SrP3 (C2/m), substitutional S on the P site, Wyckoff position 8j (0.15, 0.25, 0.99), chemical potential limit giving the lowest defect formation energy | r²SCAN with HSE06 band edges | E_f(q = +1, EF = E_VBM): 1.52 eV | E_f(q = 0, EF = E_VBM): 2.07 eV | E_f(q = -1, EF = E_VBM): 2.75 eV
BaOsIrP2 (I-4m2) | r²SCAN, with independent particles | film k at 248 nm: 1.49 | index of refraction of the film at 248 nm: 2.38
BaAgAuF6 (C2) | r2SCAN | ε_inf: 4.11 | ionic dielectric constant: 5.06 | refractive index: 2.03 | birefringence Δn: 0.791 | R (below Eg): 0.115 | electronic polarisability: 18.9 Å³ per formula unit
Y5RuPd4 (P4/mmm) | r2SCAN | Vzz(Ru): 3.21 ×10²¹ V/m² | (Vxx − Vyy)/Vzz at the Ru site: 0.00 | modulus of the ruthenium nuclear quadrupole coupling e²Qq/h: 35.7 MHz | highest Ru NQR frequency: 10.7 MHz
Ca8Mn5Ti3O24 (P4/mmm) | r²SCAN+U | magnetization: 0.081 T
BaSrAg4 (Immm) | r2SCAN | density of states at the Fermi energy: 0.35 per eV per atom
Cs2K2ZnBi2 (R-3m) | r²SCAN+rVV10 | ab-plane effective electron mass: 0.29 m_e | electron effective mass along [001]: 0.19 m_e
B20 CoSi (P213) | r²SCAN+SOC (remark: The undoped crystal's own electrons and holes change the coefficient by 10 μV/K or more up to 10²¹ per cm³ at 300 K, up to 10²¹ at 600 K and up to 10²¹ at 900 K, and the second set's often at heavier doping and lower temperature too. Those values, of which some even have their sign reversed, hang on the overlap, and on giving electrons and holes the same relaxation time. HSE06 gives these bands no gap) | intrinsic Seebeck coefficient at 300 K: 10 μV K⁻¹ | intrinsic Seebeck coefficient at 600 K: -7 μV K⁻¹ | intrinsic Seebeck coefficient at 900 K: -33 μV K⁻¹
Pb4VO5(BO3) (P21/c) | r2SCAN | Vzz(V): 1.16 ×10²¹ V/m² | (Vxx − Vyy)/Vzz at the V site: 0.80 | modulus of the vanadium nuclear quadrupole coupling e²Qq/h: 1.46 MHz | highest V NQR frequency: 0.291 MHz | Vzz(B): 2.67 ×10²¹ V/m² | (Vxx − Vyy)/Vzz at the B site: 0.10
CdRhIO6 (P-31c) | r2SCAN | electron DOS mass mde: 0.55 m_e | conduction-band effective DOS at 300 K: 1e+19 cm⁻³ | energy separation to the next conduction band: 1.15 eV | hole effective mass mh*: 4.5 m_e | effective hole mass for density of states calculations: 16 m_e | Nv at 300 K: 1.6e+21 cm⁻³
CaTiGe2O7 (C2) | r2SCAN | αh: 6.71 | average ħω_LO: 53 meV
VCrGa (I4mm) | r2SCAN | net spin moment: 0.0 μB per atom
hexagonal Hf3Al3C5 (0001)/rhombohedral CuInO2 (11-20) | r²SCAN+rVV10 | shortest interatomic distance across the interface: 1.75 angstrom | potential step due to the interface dipole: -0.251 eV
CoAuCu4 (Pmmm) | PET-OMat-S (machine-learned potential) | polycrystalline shear modulus in the Voigt-Reuss-Hill approximation: 43.89 GPa | VRH-averaged elastic modulus E: 119.7 GPa | νH: 0.364 | vL (polycrystal): 4.308 km/s | shear sound speed (polycrystalline): 1.994 km/s | Debye characteristic temperature from elastic data: 285.9 K
CaV2O6 (C2/m) | r2SCAN | αh: 5.40 | stabilisation energy of the hole polaron: 406 meV | average ħω_LO: 70 meV
W3MoSe8 (P-6m2), holes | HSE06+SOC | thermoelectric power (TEP) at 600 K with doping of 1e+18 per cubic centimetre: 616 μV K⁻¹ | thermoelectric power (TEP) at 600 K with doping of 1e+19 per cubic centimetre: 418 μV K⁻¹ | thermoelectric power (TEP) at 600 K with doping of 1e+20 per cubic centimetre: 225 μV K⁻¹ | thermoelectric power (TEP) at 600 K with doping of 1e+21 per cubic centimetre: 62 μV K⁻¹
Hf2CuSi3 (Pmmn), spin-restricted | r2SCAN | density: 8.71 g/cm³ | cohesive energy (E_coh): 5.49 eV atom⁻¹ | DOS at EF: 0.383 per eV per atom
Tb3Rh7Si4 (C2/m) | r2SCAN | density: 9.61 g/cm³ | energy above the lowest-energy combination of other phases: 43 meV/atom | DOS at EF: 0.37 per eV per atom
LiSr4Si4N8F (P4nc), (100) surface, ending in SrSi over N | r2SCAN | outward relaxation of surface Si atoms relative to the slab center: -0.15 angstrom | outward relaxation of surface Sr atoms relative to the slab center: 0.31 angstrom
Ba6Te2S3Se (C2) | r2SCAN (remark: doubtful) | conduction-band effective mass: 0.43 m_e
IrSiS (P21) | r2SCAN (remark: signs depend on the cell's orientation) | ionic Pockels coefficient r22: -0.28 pm/V | ionic Pockels coefficient r61: -0.11 pm/V | ionic Pockels coefficient r12: 0.10 pm/V | ionic Pockels coefficient r43: -0.21 pm/V | ionic Pockels coefficient r63: -0.08 pm/V | ionic Pockels coefficient r32: 0.01 pm/V
Mn2Pd6Au (Fmmm) | r2SCAN | average QTAIM atomic volume of Mn: 10.9 Å3 | average QTAIM atomic volume of Pd: 16.1 Å3 | average QTAIM atomic volume of Au: 17.8 Å3
Ti2FeAs (P21/m) | r2SCAN | Ti 3d partial density of states at the Fermi level per eV per Ti atom: 0.79 | Fe 3d partial density of states at the Fermi level per eV per Fe atom: 0.43 | As 4s partial density of states at the Fermi level per eV per As atom: 0.014 | As 4p partial density of states at the Fermi level per eV per As atom: 0.14
LaRhP (I41md), (110) surface, 7.2 Å film | r²SCAN+SOC | average DOS within approximately ±0.2 eV of the Fermi level: 0.451 states/eV per atom
Ba2PdPt3As4 (P-4m2) | r2SCAN | unscreened Drude ħω_p: 4.04 eV | smallest eigenvalue of the unscreened plasma frequency tensor: 2.05 eV | first (lowest) plasmon energy: 12.88 eV | −ε′/ε″ (633 nm): 0.46 | solar absorptance of an opaque sample: 45 % | visible light transmittance of a 10 nm film: 48 %
monoclinic BiScO3 (010)/orthorhombic ScAlN2 (010) [wurtzite (10-10)] | r²SCAN+rVV10 | ideal work of separation: 1.98 J/m² | shortest interatomic distance across the interface: 2.09 angstrom
La3FeZn (C2/m) | r2SCAN | net spin moment: 0.0 μB per atom
C7H9ClN4O4S (P-1) | r²SCAN+rVV10 | V/N: 10 Å³ per atom
BiGeSe (C2/m) | HSE06 | computed Eg^dir: 0.50 eV | computed band gap with SOC: 0.24 eV
CuMoO4 (Cmcm) | r2SCAN | heat of formation: -1.6 eV atom⁻¹ [experiment: CuMoO4 (P-1): formation enthalpy -226.6 kcal/mol]
ThCr2Si2-type SrCo2Si2 (I4/mmm) | HSE06 | V/N: 16 Å³ per atom
forsterite (Mg2SiO4) (Pnma) | PBE | compression modulus: 118 GPa [experiment: bulk modulus 128.6 GPa (300 K, adiabatic)]